HSE06 predicts that CoFe2Si [Fm-3m] has a maximum spin magnetic moment on a single atom of 2.559 μ_B.
MN15-L gives BaCoSiO6 [P312] (remark: not the ground state) a maximum spin magnetic moment on a single atom of 2.251 μ_B.
r2SCAN predicts that Rb2MoF6 [P-3m1] has a maximum spin magnetic moment on a single atom of 1.695 μ_B and a median energy of optical excitations of 12.42 eV.
HSE06 gives Mn4ZnSSeTe3 [Cm] (remark: not the ground state) a maximum spin magnetic moment on a single atom of 4.628 μ_B.
r2SCAN gives Cs6Cd6SCl11Br6 [C2/m] a maximum spin magnetic moment on a single atom of 0.703 μ_B.
LDA gives MnGe4SSe4 [R3m] (remark: not the ground state) a maximum spin magnetic moment on a single atom of 4.099 μ_B.
r2SCAN gives NiPO4 [I41md] a maximum spin magnetic moment on a single atom of 0.982 μ_B.
HSE06 gives SrMoF6 [I4/m] (-2% uniaxial strain parallel to [110]) a maximum spin magnetic moment on a single atom of 1.735 μ_B.